Computed values

Within r2SCAN meta-GGA, Ta₂Ru₃Al (P4/mmm, tetragonal) (remark: metallic, and in good metals electrons carry most of the heat) is found to have a Pugh's ratio B/G of 2.58, a longitudinal wave velocity of 5.44 km/s, a transverse sound velocity of 2.75 km/s, a Debye velocity of 3.08 km/s, a θD of 373 K and a minimum lattice thermal conductivity of 1.0 W/m·K.
Sc₂ZrGaO (P4/mmm, tetragonal) was studied in r2SCAN meta-GGA, where its imaginary part of the interband dielectric function at 3 eV equals 12 and its imaginary part of the interband dielectric function at 5 eV equals 6.6.
Within HSE06 hybrid DFT, V₃OF₁₁ (Pc, monoclinic) is found to have a theoretical minimum direct band gap of 3.76 eV.
Within PBE0, Lu on Hf's site next to Y on Hf's site in monoclinic HfO2 (P21/c) (remark: the host may rearrange around Lu_Hf–Y_Hf(+2); the host may rearrange around Y_Hf(+1)) is found to have an association energy for Lu_Hf• + Y_Hf• -> (Lu_Hf–Y_Hf)•• (energy cost of separating the pair) of 1.13 eV.
Sr2CrTcO6 (R-3) was studied in r2SCAN+U, where its theoretical band gap equals 0.00 eV.
Ag₃MoI₂Br₆ (C2/m, monoclinic) was studied in r2SCAN+U+rVV10, where its net magnetization equals 0.12 μ_B/atom.
Within r2SCAN meta-GGA, Ca₂ScNi₃As₄ (P4̄m2, tetragonal) is found to have an atomic volume of 17.7 A^3/atom.
Within DFT-LDA, CsNa₂H₂F (Immm, orthorhombic) is found to have an atomic volume of 17.1 A^3/atom.